Calculated properties

Formula  Symmetry  Method  Reflectance (λ = 450 nm) [%]  Reflectance (λ = 550 nm) [%]  Reflectance (λ = 633 nm) [%]  Reflectance (λ = 650 nm) [%]
monoclinic Ba₅Ge₄  C2/m  r²SCAN  42  42  44  45
rhombohedral Rh₃PtZn₄  R3̄m  r²SCAN  50  54  52  52
Zr5N6  C2/m  r²SCAN  28  14  14  20
monoclinic BaPt₂Sn₂  C2/m  r²SCAN  38  48  56  56
rhombohedral SrNi₂RhGa₄  R3̄m  r²SCAN  42  50  56  57
tetragonal Nb₁₄MoAl  P4/mmm  r²SCAN  56  58  66  67
Nd3Pt7Sb4  C2/m  r²SCAN  50  49  50  50
trigonal YPd₃As₂  P3̄m1  r²SCAN  38  37  41  44
hexagonal Zr₅AuBi₃  P6₃/mcm  r²SCAN  44  47  50  51
tetragonal Sr₂TaNb₄O₉  P4/mmm  r²SCAN  23  39  31  31
hexagonal Sc₂AgZn₆  P6/mmm  r²SCAN  49  52  58  59
tetragonal HfNbRh₆  P4/mmm  r²SCAN  57  63  60  59
tetragonal ordered AuGa₁.₅Al₀.₅  P4̄m2  r²SCAN  65  52  54  58
La3Rh2Au2Ge4  Immm  r²SCAN  45  43  46  46
ScAu4  I4/m  r²SCAN  53  56  60  60
monoclinic NiCu₃Zn₂  C2/m  r²SCAN  58  66  72  73